According to r2SCAN, Ni₈SiP₂ [Immm, no. 71] has a colour CIELAB (L*) of 80, a colour CIELAB (a*) of 1, a colour CIELAB (b*) of 9 and a colour CIELAB (C*) of 9.

According to r2SCAN, Ni4CuSi [C2/m] has an interband ε2 (0.5 eV) of 80, an interband ε2 (0.75 eV) of 53, an interband ε2 (1 eV) of 40, an interband ε2 (1.25 eV) of 30, an interband ε2 (1.5 eV) of 22 and an interband ε2 (2 eV) of 15.